DFT results

Within r²SCAN+SOC, Hg3SnTe2F6 [C2/m] is found to have a valence spin splitting of 0.00 meV, a valence spin splitting coefficient α of 0.00 eV Å, a conduction spin splitting of 0.00 meV and a conduction spin splitting coefficient α of 0.00 eV Å.
Within r²SCAN+SOC, Ac$_2$O$_2$Te [I4/mmm] is found to have a valence spin splitting of 0.00 meV, a valence spin splitting coefficient α of 0.00 eV Å, a conduction spin splitting of 0.00 meV and a conduction spin splitting coefficient α of 0.00 eV Å.
LaYNBr3 [C2/m] was studied in r²SCAN+SOC, where its valence spin splitting equals 0.00 meV, its valence spin splitting coefficient α equals 0.00 eV Å, its conduction spin splitting equals 0.00 meV and its conduction spin splitting coefficient α equals 0.00 eV Å.
Within r²SCAN+SOC, ZnRb$_2$SeS [P2$_1$/m] is found to have a valence spin splitting of 0.00 meV, a valence spin splitting coefficient α of 0.00 eV Å, a conduction spin splitting of 0.00 meV and a conduction spin splitting coefficient α of 0.00 eV Å.
C$_4$H$_3$N$_5$ [P2$_1$/c] was studied in r²SCAN+SOC, where its valence spin splitting equals 0.00 meV, its valence spin splitting coefficient α equals 0.00 eV Å, its conduction spin splitting equals 0.00 meV and its conduction spin splitting coefficient α equals 0.00 eV Å.
K$_5$CsF$_6$ [C2/m] was studied in r²SCAN+SOC, where its valence spin splitting equals 0.00 meV, its valence spin splitting coefficient α equals 0.00 eV Å, its conduction spin splitting equals 0.00 meV and its conduction spin splitting coefficient α equals 0.00 eV Å.
C16H12FeN8 [C2/c] was studied in r²SCAN+SOC, where its valence spin splitting equals 0.00 meV, its valence spin splitting coefficient α equals 0.00 eV Å, its conduction spin splitting equals 0.00 meV and its conduction spin splitting coefficient α equals 0.00 eV Å.
Within r²SCAN+SOC, CeTl$_3$Br$_2$Cl$_6$ [P2/m] is found to have a valence spin splitting of 0.00 meV, a valence spin splitting coefficient α of 0.00 eV Å, a conduction spin splitting of 0.00 meV and a conduction spin splitting coefficient α of 0.00 eV Å.
melilite-type ZnBa$_2$Ge$_2$O$_7$ was studied in r²SCAN+SOC, where its valence spin splitting equals 1 meV and its conduction spin splitting equals 0.00 meV.
Li$_3$Fr$_2$Br$_5$ [C2/m] was studied in r²SCAN+SOC, where its valence spin splitting equals 0.00 meV, its valence spin splitting coefficient α equals 0.00 eV Å, its conduction spin splitting equals 0.00 meV and its conduction spin splitting coefficient α equals 0.00 eV Å.
lithium metasilicate [Cmc2$_1$] was studied in r²SCAN+SOC, where its valence spin splitting equals 0.00 meV and its conduction spin splitting equals 0.00 meV.
Within r²SCAN+SOC, C$_2$H$_8$Li$_2$N$_8$O$_8$ [C2/c] is found to have a valence spin splitting of 0.00 meV, a valence spin splitting coefficient α of 0.00 eV Å, a conduction spin splitting of 0.00 meV and a conduction spin splitting coefficient α of 0.00 eV Å.
Al$_2$Cs$_3$P$_3$ [P2$_1$/m] was studied in r²SCAN+SOC, where its valence spin splitting equals 0.00 meV, its valence spin splitting coefficient α equals 0.00 eV Å, its conduction spin splitting equals 0.00 meV and its conduction spin splitting coefficient α equals 0.00 eV Å.
Ac$_2$GeBr$_2$ [R-3m] was studied in r²SCAN+SOC, where its valence spin splitting equals 0.00 meV, its valence spin splitting coefficient α equals 0.00 eV Å, its conduction spin splitting equals 0.00 meV and its conduction spin splitting coefficient α equals 0.00 eV Å.
Within r²SCAN+SOC, C13H13BrN2O3 [P-1] is found to have a valence spin splitting of 0.00 meV, a valence spin splitting coefficient α of 0.00 eV Å, a conduction spin splitting of 0.00 meV and a conduction spin splitting coefficient α of 0.00 eV Å.
NaCa2YCl8 [P2/m] was studied in r²SCAN+SOC, where its valence spin splitting equals 0.00 meV, its valence spin splitting coefficient α equals 0.00 eV Å, its conduction spin splitting equals 0.00 meV and its conduction spin splitting coefficient α equals 0.00 eV Å.
ordered Cs$_{0.8}$Rb$_{0.2}$I [Immm] was studied in r²SCAN+SOC, where its valence spin splitting equals 0.00 meV, its valence spin splitting coefficient α equals 0.00 eV Å, its conduction spin splitting equals 0.00 meV and its conduction spin splitting coefficient α equals 0.00 eV Å.
RbNaCd3S4 [Cm] was studied in r²SCAN+SOC, where its valence spin splitting equals 2 meV and its conduction spin splitting equals 0.00 meV.
Zr$_2$SrBaO$_6$ [P4/mmm] was studied in r²SCAN+SOC, where its valence spin splitting equals 0.00 meV, its valence spin splitting coefficient α equals 0.00 eV Å, its conduction split off energy equals 0.080 eV, its conduction spin splitting equals 0.00 meV and its conduction spin splitting coefficient α equals 0.00 eV Å.
KAcN$_4$H$_8$ [C2/c] was studied in r²SCAN+SOC, where its valence spin splitting equals 0.00 meV, its valence spin splitting coefficient α equals 0.00 eV Å, its conduction spin splitting equals 0.00 meV and its conduction spin splitting coefficient α equals 0.00 eV Å.
Within r²SCAN+SOC, ThMgIr2H6 [R-3m] is found to have a valence spin splitting of 0.00 meV, a valence spin splitting coefficient α of 0.00 eV Å, a conduction spin splitting of 0.00 meV and a conduction spin splitting coefficient α of 0.00 eV Å.
Nb$_3$BaO$_7$N [Cm] was studied in r²SCAN+SOC, where its valence spin splitting equals 9 meV, its valence spin splitting coefficient α equals 0.10 eV Å and its conduction spin splitting equals 0.00 meV.
WBa$_3$P$_4$ [Pbca] was studied in r²SCAN+SOC, where its valence spin splitting equals 0.00 meV, its valence spin splitting coefficient α equals 0.00 eV Å, its conduction spin splitting equals 0.00 meV and its conduction spin splitting coefficient α equals 0.00 eV Å.
Within r²SCAN+SOC, R-niobium(V) oxide is found to have a valence spin splitting of 0.00 meV, a valence spin splitting coefficient α of 0.00 eV Å, a conduction spin splitting of 0.00 meV and a conduction spin splitting coefficient α of 0.00 eV Å.
Within r²SCAN+SOC, In$_2$GeTe$_4$ [I-4] is found to have a valence spin splitting of 93 meV, a conduction spin splitting of 5 meV and a conduction spin splitting coefficient α of 0.24 eV Å.
Within r²SCAN+SOC, ReNa$_2$K$_3$O$_6$ [C2/m] is found to have a valence spin splitting of 0.00 meV, a valence spin splitting coefficient α of 0.00 eV Å, a conduction spin splitting of 0.00 meV and a conduction spin splitting coefficient α of 0.00 eV Å.
Within r²SCAN+SOC, C$_{16}$H$_{20}$O$_3$ [P-1] is found to have a valence spin splitting of 0.00 meV, a valence spin splitting coefficient α of 0.00 eV Å, a conduction spin splitting of 0.00 meV and a conduction spin splitting coefficient α of 0.00 eV Å.
Within r²SCAN+SOC, SnGa$_4$Te$_7$ [Pmn2$_1$] is found to have a valence spin splitting of 20 meV, a valence spin splitting coefficient α of 0.33 eV Å, a conduction spin splitting of 12 meV and a conduction spin splitting coefficient α of 0.28 eV Å.
Within r²SCAN+SOC, C$_6$H$_6$AsBrO$_3$ [P2$_1$/c] is found to have a valence spin splitting of 0.00 meV, a valence spin splitting coefficient α of 0.00 eV Å, a conduction spin splitting of 0.00 meV and a conduction spin splitting coefficient α of 0.00 eV Å.
C$_2$H$_{12}$MoN$_6$O$_4$ [P2$_1$/m] was studied in r²SCAN+SOC, where its valence spin splitting equals 0.00 meV, its valence spin splitting coefficient α equals 0.00 eV Å, its conduction spin splitting equals 0.00 meV and its conduction spin splitting coefficient α equals 0.00 eV Å.
Within r²SCAN+SOC, LaH2I [R-3m] is found to have a valence spin splitting of 0.00 meV, a valence spin splitting coefficient α of 0.00 eV Å, a conduction spin splitting of 0.00 meV and a conduction spin splitting coefficient α of 0.00 eV Å.
Within r²SCAN+SOC, BeLiKF$_4$ [P6$_3$] is found to have a valence spin splitting of 21 meV, a valence spin splitting coefficient α of 0.22 eV Å and a conduction spin splitting of 0.00 meV.